Simulation summary

According to r2SCAN+U+rVV10, Sr2MnO3F [P4/nmm] has a volume of 13.6 Å³/atom.
According to r2SCAN+rVV10, strontium gallium iodide (SrGa2I4) [Cmmm] has a crystal density of 4.44 g/cm³, an E_hull (compound itself excluded from the hull) of 81 meV/atom and a cohesive energy of the solid of 2.95 eV atom⁻¹.
According to PET-OMAD-S (machine-learned potential), AlWCP [P3m1] (remark: without LO-TO splitting) has a highest-frequency Γ mode without LO–TO splitting of 583 cm⁻¹.
According to r2SCAN+rVV10, calcium lead fluoride (Ca3PbF4) [P4/mmm] has a minimum plasma frequency over polarization directions of 0.07 eV, a solar absorption efficiency of a flat surface of 44 %, a plasmonic quality factor −ε_1/ε_2 at 633 nm of 1.07 and a reflectance at 633 nm of 66 %.
As measured, EuSi2 (α-ThSi2 type, I41/amd) has a density of 5.47 g/cm³ (high-pressure high-temperature synthesised form, X-ray diffraction). At the r2SCAN meta-GGA level, europium disilicide (EuSi2) [P-3m1] shows a crystal density of 5.49 g/cm³, an E_hull (compound itself excluded from the hull) of 38 meV/atom, a cohesive energy of the solid of 4.37 eV atom⁻¹ and a DOS at the Fermi level of 0.39 per eV per atom.
At the r2SCAN+U level, barium manganese technetium oxide (Ba2MnTcO6) [P6_3/mmc] shows a crystal density of 6.73 g/cm³ and an E_hull (compound itself excluded from the hull) of 3 meV/atom.
At the EAM (force field) level, γ-TiAl [P4/mmm] (at 4 GPa) (remark: without LO-TO splitting) shows a highest-frequency Γ mode without LO–TO splitting of 439 cm⁻¹.
At the DFT (PBEsol) level, wurtzite AlN [P63mc] (-1% biaxial strain in the (0001) plane) (remark: doubtful) shows a direction-averaged hole mass m_h (harmonic mean) of 0.766 m0.